- orthorhombic CdTe (cadmium telluride) in No. 61: r²SCAN+rVV10 Vzz(Cd) 6.87 ×10²¹ V/m², Cd quadrupolar asymmetry parameter ηQ 0.13, Vzz(Te) -8.74 ×10²¹ V/m², Te quadrupolar asymmetry parameter ηQ 0.34